DFT results

An In atom occupying a Hf lattice site neighboring a Ti atom occupying a Hf lattice site in monoclinic HfO2 was studied in HSE06 (remark: the host may rearrange around In_Hf–Ti_Hf(+1)), where its total magnetic moment in charge state +1 equals 2 Bohr magnetons.